Computed values

crystal & space group & method & result \\
\hline
trigonal CoNi2 & #164 & EAM (force field) & unit cell volume 32.95 Å³; number of formula units Z 1; volume per atom 10.98 Å³ \\
tetragonal TaRh2Zn & #139 & DFT (r2SCAN) & unit cell volume (Z = 2) 116.1 Å³; volume per atom 14.51 Å³ \\